First-principles data

r2SCAN gives BaAu$_{2}$SnSe$_{4}$ in I222 a cell volume V (16 atoms) of 476.9 Å³.
LDA predicts that InGaBi$_{2}$S$_{2}$ in Cm has a cell volume V (12 atoms) of 322.8 Å³.
PBE+D3 gives γ-silicon nitride in Fd-3m a cell volume V of 471.7 Å³, a number of atoms in the cell of 56 and a volume per atom of 8.424 Å³.
PET-MAD-S 1.6 (machine-learned potential) gives Na$_{2}$SiS$_{3}$ in C2/m a cell volume V (24 atoms) of 537.8 Å³.
PET-MAD-S 1.6 (machine-learned potential) gives ScSeF in P4/nmm a cell volume V of 91.24 Å³, a number of formula units Z of 2 and a volume per atom of 15.21 Å³.
r2SCAN gives RuGa$_{2}$Al$_{6}$ in P-62m a cell volume V of 142.3 Å³ and a number of atoms in the cell of 9.
r2SCAN predicts that SrMg in Pm-3m has a cell volume V of 73.92 Å³ and a number of atoms in the cell of 2.
SCAN gives RuPt$_{2}$Zn in P4/mmm a cell volume V of 55.90 Å³, a number of atoms in the cell of 4 and a volume per atom of 13.98 Å³.
r2SCAN predicts that BAl$_{6}$P$_{2}$As$_{5}$ in Imm2 has a cell volume V (28 atoms) of 582.7 Å³.
WC predicts that Mg$_{2}$LaYPd$_{2}$Si$_{4}$ in C222 has a cell volume V of 368.3 Å³, a number of formula units Z of 2 and a volume per atom of 18.41 Å³.
MACE-MPA-0 (machine-learned potential) gives U$_{3}$ReO$_{12}$ in Im-3m a cell volume V (Z = 2) of 551.1 Å³.
PBEsol gives M'-YTaO4 in P2/c a cell volume V of 145.3 Å³ and a number of formula units Z of 2.
r2SCAN+rVV10 gives indium(I) chloride in P4/nmm a cell volume V of 113.7 Å³ and a number of atoms in the cell of 4.
MS-PBEl gives Pd6InSb in I4/mmm a cell volume V (Z = 2) of 258.4 Å³.
HISS predicts that HfPtNiGa in P-6m2 has a cell volume V (8 atoms) of 124.5 Å³.
r2SCAN+rVV10 predicts that Cu6TiNbTe8 in P-4m2 has a cell volume V of 407.7 Å³ and a number of formula units Z of 1.
revPBE gives AlB2-type CaSi2 in P6/mmm a cell volume V of 62.73 Å³ and a number of atoms in the cell of 3.
GFN1-xTB (tight binding) gives Ga$_{5}$P$_{3}$AsSb in R3m a cell volume V (hexagonal axes) of 719.4 Å³ and a number of formula units Z of 3.
HSE06 gives Ta$_{2}$W$_{2}$Cu in C2/m a cell volume V (Z = 2) of 161.7 Å³ and a volume per atom of 16.17 Å³.
PBEsol gives LiLuPtGe in F-43m a cell volume V (Z = 4) of 258.4 Å³.
rSCAN gives AlB$_{3}$N$_{4}$ in P-43m a cell volume V of 55.54 Å³, a number of atoms in the cell of 8 and a volume per atom of 6.942 Å³.
PBEsol gives HfMnRhGe in F-43m a cell volume V (Z = 4) of 226.8 Å³.
HSE06 predicts that L12 TiNi$_{3}$ in Pm-3m has a cell volume V (4 atoms) of 45.33 Å³ and a volume per atom of 11.33 Å³.
r2SCAN gives NaSiBO$_{4}$ in P6$_{3}$ a cell volume V (42 atoms) of 433.4 Å³.
r2SCAN predicts that TaAu$_{2}$ in I4/mmm has a cell volume V of 104.5 Å³, a number of atoms in the cell of 6 and a volume per atom of 17.41 Å³.
r2SCAN predicts that Ta$_{2}$H$_{7}$SiAs$_{3}$O$_{18}$ in Pc has a cell volume V of 734.1 Å³ and a number of formula units Z of 2.
PBEsol gives Fe$_{2}$Co$_{5}$Ni$_{3}$ in P3m1 a cell volume V (Z = 1) of 105.1 Å³ and a volume per atom of 10.51 Å³.
r2SCAN predicts that LiUO2(PO4) in P-1 has a cell volume V (18 atoms) of 265.0 Å³.
PBE predicts that rock-salt CdS in Fm-3m has a cell volume V (8 atoms) of 165.2 Å³.
PET-OMat-S+D3(BJ) (machine-learned potential) gives CsTe in Pbam a cell volume V (8 atoms) of 351.3 Å³.
rev-vdW-DF2 predicts that KOsOCl$_{4}$ in C2/m has a cell volume V of 308.8 Å³ and a number of atoms in the cell of 14.
optB88-vdW gives chalcopyrite zinc silicon phosphide in I-42d a cell volume V (16 atoms) of 309.1 Å³.